Calculations on Si:Ga ([Ga] = 1.5×10¹³ cm⁻³, strain ε = +0.3%) with VASP (r2SCAN) (remark: the next with an even envelope) yield a spacing to the next energy level of 22.0 meV.
With effective-mass theory with HSE06 parameters and dopant level, we obtain for a crystal of GaAs strained to −0.31% and doped with 1×10¹³ germanium atoms per cubic centimeter (remark: the next with an even envelope) a spacing to the next energy level of 12.4 meV.
With VASP (PBEsol), we obtain for InP with 2×10¹⁶ cm⁻³ Hg at +0.6% strain (remark: the next with an even envelope) a spacing to the next energy level of 25.8 meV.